Calculated properties

Calculations on trigonal Gd2S2Te in P-3m1, trigonal with SOGGA yield a hole mass (harmonic mean over directions) of 0.342 m_e and a largest spin moment on one atom of 6.775 μB.

With r²SCAN+rVV10 shifted to the HSE06 gap, we obtain for monoclinic Ba2Br2CdO2 in C2/m, monoclinic a refractive index at 589 nm (at 49° from a) of 1.93, a refractive index at 589 nm (along b) of 1.95 and a refractive index at 589 nm (at 17° from c) of 1.95.

With r²SCAN, we obtain for tetragonal As2InPt7 in I4/mmm, tetragonal an electrons per atom (filled shells, As 4s) of 1.6, a band centre from the Fermi level (filled shells, As 4s) of -12.70 eV, an electrons per atom (filled shells, As 4p) of 3.4 and a band centre from the Fermi level (filled shells, As 4p) of -5.75 eV.

With r²SCAN+rVV10, we obtain for trigonal MoSSe in P-3m1, trigonal a shear modulus of 29.3 GPa, a Young's modulus of 73.9 GPa, a Poisson ratio of 0.26, a density of 5.87 g/cm³, a hydrostatic bulk modulus of 34.4 GPa and a universal anisotropy index of 9.3.

With r²SCAN with HSE06 band edges, we obtain for a F vacancy (VF) in orthorhombic F2Mg2O3Se in Pnma, orthorhombic (in the growth that favours it most) (remark: further charges may be stable) a formation energy with Fermi level in mid gap of 1.98 eV.

Calculations on Co3Al2Ge2 in Immm with r²SCAN yield a density of 7.037 g/cm³, a mean distance to the nearest neighbour of 2.378 Å, a lattice constant a of 3.862 Å, a lattice constant b of 3.993 Å, a lattice constant c of 11.51 Å and a mean distance from the Al site to its 12 nearest neighbours of 2.632 Å.

With BLYP, we obtain for tetragonal AgSbSn2 in P4/mmm, tetragonal a density of states within about 0.2 eV of the Fermi level of 0.637 states/eV per atom and a mean Fermi velocity of 8.009 10⁵ m/s.

With HSEsol, we obtain for orthorhombic GeLi2O3 in Cmc21, orthorhombic an energy of formation of -2.09 eV/atom.

With LDA, we obtain for orthorhombic Ag3CdIn2Pd3Pt3 in Cmm2, orthorhombic (remark: doubtful: it includes the strain energy of another functional's geometry) an energy of formation of -0.27 eV/atom.

With vdW-DF3-opt1, we obtain for TiSiO4 in Cmmm (at 5 GPa) a volume of 9.0 Å³/atom.

Calculations on orthorhombic MoScW in Imma, orthorhombic with r²SCAN yield a shear modulus of 61.4 GPa, a Young's modulus of 165 GPa, a Poisson ratio of 0.35, a density of 9.85 g/cm³, a hydrostatic bulk modulus of 179 GPa and a universal anisotropy index of 0.12.

Calculations on K2CaH4 in I4/mmm with r²SCAN yield an energy above hull of 28 meV/atom, a cohesive energy of 2.30 eV/atom and a density of 1.48 g/cm³.

Calculations on trigonal Cr4Te8Ti in P-3m1, trigonal with r²SCAN+SOC yield a magnetic anisotropy constant of 0.86 MJ/m³, a magnetic anisotropy energy of 0.44 meV per magnetic atom, a magnetic anisotropy field of 5.3 T, a magnetic hardness parameter of 2.56, a bound on the energy product of 33 kJ/m³ and a spin magnetisation of 0.41 T.

With r²SCAN, we obtain for tetragonal AuIn2La in I4/mmm, tetragonal a states at Fermi level with spin-orbit coupling of 0.47 per eV per atom.

Calculations on orthorhombic Ba2Ga4Rh5 in Fmmm, orthorhombic with r²SCAN yield a mean Bader charge (Ba) of 1.27 e, a mean Bader charge (Rh) of -0.74 e and a mean Bader charge (Ga) of 0.29 e.

With r²SCAN+U and HSE06, we obtain for cubic Cr4LaMn3O12 in Im-3, cubic a strongest infrared line of 539 cm-1, a strongest infrared line's intensity of 12187 km/mol, a total infrared intensity of 17293 km/mol and a highest polar longitudinal frequency of 722 cm-1.

Calculations on rhombohedral Co3Sc2V in R-3m, rhombohedral with r²SCAN yield a density of 6.40 g/cm³, an energy above competing phases of 43 meV/atom, a cohesive energy of 4.70 eV/atom and a states at Fermi level of 0.67 per eV per atom.

With r²SCAN, we obtain for rhombohedral Au9BaBi2 in R-3m, rhombohedral a states at the Fermi level per eV per atom of its element (Ba 5d) of 0.46, a states at the Fermi level per eV per atom of its element (Au 5d) of 0.078, a states at the Fermi level per eV per atom of its element (Bi 6s) of 0.029 and a states at the Fermi level per eV per atom of its element (Bi 6p) of 0.60.

Calculations on rhombohedral Cr3Mn3Se8 in R-3m, rhombohedral with r²SCAN yield an energy of formation of -0.87 eV/atom.

Calculations on orthorhombic CaNiPd in Imma, orthorhombic with r²SCAN yield a states at the Fermi level per eV per atom of its element (Ca 3d) of 0.19, a states at the Fermi level per eV per atom of its element (Ni 3d) of 0.99 and a states at the Fermi level per eV per atom of its element (Pd 4d) of 0.33.

With r²SCAN+rVV10 with HSE06 band edges, we obtain for the V2O5(001) (shcherbinaite structure)–Re(0001) interface (remark: the interface didn't stay intact) an electron barrier of 0.22 eV.

With LAK, we obtain for orthorhombic C2TiV2 in Immm, orthorhombic a calculated band gap of 0.00 eV.

With r²SCAN, we obtain for CaAl2TiO6 in C2/c a mean Bader charge (Ca) of 1.63 e, a mean Bader charge (Al) of 2.58 e, a mean Bader charge (Ti) of 2.25 e and a mean Bader charge (O) of -1.51 e.

Calculations on Ni migration by the interstitial mechanism in ZrO2 (monoclinic, charge 0) with HSE06 (remark: this method missed its lab check) yield a migration barrier (within the (1 0 0) plane) of 1.65 eV.